formula & space group & system & functional & remark & result \\
\hline
Mg-Sc-Co compound Mg₂Sc₂Co & I4/mmm & - & PBEsol & doubtful: the k-mesh, or the interpolation on it, may be too coarse & maximum local spin moment 0.651 μB \\
LiTaO2 & P63/mmc & - & PBEsol & - & cell length a 2.884 angstrom; c 10.44 angstrom; crystallographic density D_x 9.709 g cm⁻³; mean nearest-neighbour (NN) spacing 2.108 angstrom \\
Ca₅Co₃O₁₆Si₄ & P1̄ & - & r2SCAN+U & - & Curie-Weiss temperature θ_CW 4.7 K \\
Ru2SbAs3 & Pm & - & r2SCAN & signs depend on the cell's orientation & SHG coefficient d11 91.8 pm/V; SHG coefficient d31 33.0 pm/V; SHG coefficient d13 -32.1 pm/V; SHG coefficient d32 26.6 pm/V; SHG coefficient d33 25.7 pm/V; SHG coefficient d12 -12.2 pm/V \\
copper zinc aluminum selenide (CuZnAlSe₃) & C222₁ & - & HSE06 & - & calculated electronic band gap 2.20 eV \\
Cu2ScGaO4 & P-3m1 & Zr on Sc's site & DD-RSH-CAM & - & (+1/0) CTL above the VBM 3.21 eV; donor ionization energy (+1/0) 0.06 eV \\
2H-MoSSe & - & fluorine replacing selenium (F_Se) & HSE06 & - & (+1/0) CTL above the VBM 0.44 eV; donor ionization energy (+1/0) 0.92 eV \\
potassium scandium neptunium oxide (K₂ScNp₃O₁₂) & R3̄m & - & r2SCAN & - & calculated band gap with SOC 0.00 eV \\
potassium strontium chloride (K₄SrCl₆) & R3̄c & - & r2SCAN+rVV10 & - & electric field gradient (EFG) V_zz at strontium nuclei -0.27 ×10²¹ V/m²; η_Q(Sr) 0.00; Sr quadrupolar coupling constant C_Q (absolute value) 1.97 MHz; highest pure quadrupole resonance frequency of strontium 0.329 MHz; electric field gradient (EFG) V_zz at chlorine nuclei 0.94 ×10²¹ V/m²; η_Q(Cl) 0.65 \\
Y-Sc-Hf-Rh compound YSc₂HfRh₄ & R3̄m & - & r2SCAN & - & ρλ figure of merit along the worst transport axis 12.4 ×10⁻¹⁶ Ω m² \\
Ni-Cu-Zn compound Ni₁₅CuZn₄ & P4/mmm & - & r2SCAN & - & Bader partial charge averaged over Ni sites -0.09 e; Bader partial charge averaged over Cu sites 0.05 e; Bader partial charge averaged over Zn sites 0.32 e \\
Ta-W compound Ta₂W & I4/mmm & - & r2SCAN & - & N(E_F) including spin-orbit coupling 0.92 per eV per atom; cohesion energy calculated with SO coupling 7.62 eV/atom \\
ordered Ta₀.₅Nb₁.₅CP & P3m1 & - & HSE06 & - & calculated electronic band gap 0.00 eV \\
Ni-In compound NiIn₆ & P4/mmm & - & SevenNet-0 (machine-learned potential) & - & lowest Γ-point phonon frequency excluding acoustic modes (imaginary reported as negative) -26.82 cm-1 \\
CaO₃Se & Pnma & - & r2SCAN & - & mean Ca on-site force constant 118 N/m; mean Se on-site force constant 555 N/m; mean O on-site force constant 210 N/m \\
hafnium cobalt iridium antimonide (Hf₂CoIrSb₂) & Pm & - & r2SCAN with spin–orbit coupling & - & valence-band spin-splitting energy 0.00 meV; linear-in-k valence-band spin-splitting parameter 0.07 eV Å; energy separation of the spin-split conduction bands 12 meV; spin-splitting strength α in the conduction band 0.14 eV Å \\